crystal & space group & theory & remark & result \\
\hline
Y8FeSb3Te4 & R-3m, #166 & SevenNet-l3i5 (machine-learned potential) & - & volume of the unit cell (hexagonal axes) 1424 Å³; number of formula units Z 3 \\
HgZn3S4 & P3m1, #156 & PET-OMat-S (machine-learned potential) & - & unit-cell volume 174.0 Å³; number of atoms in the cell 8; volume per atom 21.75 Å³ \\
CrMnRh4Al2 & P4/mmm, #123 & SevenNet-l3i5 (machine-learned potential) & - & unit cell volume 110.5 Å³; number of atoms in the cell 8 \\
Ti2Ga & P63/mmc, #194 & MACE-MPA-0 (machine-learned potential) & - & volume of the conventional unit cell 97.51 Å³; number of formula units Z 2; volume per atom 16.25 Å³ \\
WTi3 & P4/mmm & MACE-MPA-0 (machine-learned potential) & - & unit-cell volume 66.78 Å³; number of formula units Z 1 \\
Cs2LiCoC6N6 & Fm-3m & PBEsol & - & unit-cell volume 1123 Å³; number of atoms in the cell 64 \\
NaCu2TaSe4 & I-42m, #121 & vdW-DF-cx & - & unit cell volume 365.8 Å³; number of atoms in the cell 16 \\
HfWZn4 & F-43m & r2SCAN & - & volume of the conventional unit cell (Z = 4) 351.9 Å³ \\
Sr4Li3Sn & Pmm2, #25 & r2SCAN & doubtful: the cell isn't fully relaxed & volume of the unit cell 303.3 Å³; number of atoms in the cell 8; volume per atom 37.91 Å³ \\
Si3NbN4 & Pm-3m, #221 & r2SCAN & - & volume of the unit cell 80.17 Å³; number of atoms in the cell 8 \\
infinite-layer SrFeO2 & P4/mmm & r2SCAN & - & cell volume V 54.92 Å³; number of atoms in the cell 4 \\
ZrOs & R-3m, #166 & PET-OMAD-S (machine-learned potential) & - & conventional cell volume (hexagonal axes) 102.8 Å³; number of formula units Z 3; volume per atom 17.13 Å³ \\
Ti5IrGa2 & I4/mmm, #139 & vdW-DF-C09 & - & unit-cell volume 243.9 Å³; number of formula units Z 2 \\
C8H8Ag2N6O11Zn & P-1, #2 & r2SCAN+rVV10 & - & unit cell volume 721.4 Å³; number of atoms in the cell 72 \\
HfCoGe2 & P4/nmm, #129 & PBEsol & - & unit cell volume (8 atoms) 122.5 Å³ \\
In2GaAlO6 & Cm & PBEsol & - & volume of the unit cell 242.3 Å³; number of atoms in the cell 20; volume per atom 12.11 Å³ \\
GeSi2O6 & C2/c, #15 & HSE06 & - & unit-cell volume (Z = 4) 534.8 Å³; volume per atom 14.86 Å³ \\
CsAg2TcCl8 & P-1, #2 & r2SCAN+rVV10 & - & unit cell volume (Z = 1) 322.1 Å³; volume per atom 26.84 Å³ \\
CsKNa2Se2 & P4mm, #99 & MS0 & - & volume of the conventional unit cell 191.0 Å³; number of atoms in the cell 6; volume per atom 31.83 Å³ \\
Li2Zn3 & P-3m1 & r2SCAN+SOC & - & unit cell volume 78.54 Å³; number of formula units Z 1 \\
MnFe2Ni & R-3m, #166 & HSE06 & - & unit cell volume (hexagonal axes, 12 atoms) 158.4 Å³ \\
WSnS3Se & P3m1, #156 & PBE+D3(BJ) & - & cell volume (Z = 1) 120.8 Å³ \\
Si9Ge3N16 & P1, #1 & r2SCAN & - & unit-cell volume 305.4 Å³; number of formula units Z 1; volume per atom 10.91 Å³ \\
stannite-type Cu2CdSiTe4 & - & r2SCAN+rVV10 & - & unit cell volume (Z = 2) 440.8 Å³; volume per atom 27.55 Å³ \\